Simulation summary

Compound  Space group  Method  Result
SrCrF6  Fm-3m, No. 225  MS-B86bl  volume of the unit cell 635.8 Å³; number of formula units Z 4; volume per atom 19.87 Å³
Mg5Zn2S7  Immm  DFT (r2SCAN)  cell volume 480.3 Å³; number of formula units Z 2; volume per atom 17.15 Å³
413 MAX phase Ti4AlN3  -  DFT (PBEsol)  unit-cell volume (16 atoms) 177.1 Å³
beta-Ta  P42/mnm  DFT (PBE)  conventional cell volume (30 atoms) 559.9 Å³; volume per atom 18.66 Å³
Ge4SSe2Te  I-4m2  DFT (PBEsol)  volume of the unit cell (16 atoms) 353.3 Å³; volume per atom 22.08 Å³
Er3Co11C4  P6/mmm, No. 191  DFT (PBE)  volume of the unit cell (Z = 1) 205.0 Å³; volume per atom 11.39 Å³
TiTaSi2  Pmm2  PET-OMat-S (machine-learned potential)  unit cell volume (4 atoms) 61.68 Å³
ZnZr2  Fmmm, No. 69  DFT (PBE)  cell volume 246.4 Å³; number of atoms in the cell 12; volume per atom 20.53 Å³